Computed values

compound  system  method  remark  effective electron–electron correlation energy U (charge state -1) [eV]  effective electron–electron correlation energy U (charge state -2) [eV]
non-crystalline ZrO2  Au_Zr defect, mean over sites  HSE06  this method failed its lab check; a learned potential made the glass  1.88  -0.47